Compound  Space group  Case  Theory  Remark  Result
rhombohedral BiSiSe3  R-3, no. 148  self-trapped hole (STH)  r2SCAN+rVV10  no self-trapped carrier was found  polaron binding energy 0.00 eV
tetragonal BaSr2AlO4F  I4/mcm, no. 140  -  r2SCAN meta-GGA  -  average volume per atom 15 Å3/atom